r2SCAN run on CrSi4P4 (P1, no. 1) finished: magnetization M = 0.22 μB/atom
r2SCAN run on Ga2FeBa4S6F4 (Pnma, no. 62) finished: energy above the convex hull = 0.0 meV/atom, E_coh = 4.76 eV/atom, volumetric mass density = 4.59 g/cc
r2SCAN+rVV10 run on copper indium oxide Cu3In3O8 (P-1, no. 2) finished: cell volume per atom = 12.5 Å³/atom
r2SCAN+U run on Co2SeO3F2 (Pnma, no. 62) finished: energy above the convex hull = 0.0 meV/atom, volumetric mass density = 4.82 g/cc
r2SCAN run on gadolinium yttrium oxide Gd3YO6 (R-3, no. 148) finished: hydrostatic pressure coefficient of the energy gap = 20.7 meV/GPa, calculated ∂Eg/∂(ln V) = -2.95 eV, calculated direct-gap volume deformation potential aV = -3.16 eV, volume scaling exponent of the magnetic moment = 0.02, bulk modulus B = 142 GPa
r2SCAN run on TeSe2 (P2_1, no. 4) finished: powder SHG coefficient = 192 pm/V, largest nonlinear optical coefficient d with fundamental and second harmonic polarised in the same direction = 372 pm/V, Miller's ratio = 0.168 pm/V
PBEsol run on Nb-Ru-Al compound NbRuAl (P-6m2, no. 187) finished: lowest q = 0 optical phonon frequency ν_opt (minus sign if imaginary) = -106.3 cm-1
r2SCAN+rVV10 run on GaSI (Pca2_1, no. 29) finished: electron effective mass parallel to the layers = 0.50 m₀, electron effective mass mn* (density of states) = 0.50 m₀, effective density of states for electrons at T = 300 K = 8.8e+18 cm^-3, energy of the next conduction band above the lowest one = 0.26 eV, mh* = 2.6 m₀, in-plane hole mass = 1.9 m₀
r2SCAN run on palladium silver germanide Pd8AgGe2 (Immm, no. 71) finished: absorptive part of the interband relative permittivity at 0.5 eV = 84, absorptive part of the interband relative permittivity at 0.75 eV = 52, absorptive part of the interband relative permittivity at 1 eV = 39, absorptive part of the interband relative permittivity at 1.25 eV = 35, absorptive part of the interband relative permittivity at 1.5 eV = 29, absorptive part of the interband relative permittivity at 2 eV = 19
r2SCAN run on Sc4C2S (Cmcm, no. 63) finished: magnetization M = 0.00 μB/atom
r2SCAN run on Ti3Pt5 (Fmmm) finished: g(EF) = 0.45 per eV per atom
PET-OMAD-S (machine-learned potential) run on Bi2S2Se (Immm, no. 71) finished: lowest q = 0 optical phonon frequency ν_opt (minus sign if imaginary) = 17.41 cm-1